DFT results

Ag6AlZn(0001) (P-6m2) / r2SCAN / DFT-r2SCAN adsorption energy of atomic hydrogen 0.05 eV / DFT-r2SCAN adsorption energy of atomic oxygen -0.15 eV / E_ads(H) − E_ads(O) (r2SCAN) 0.20 eV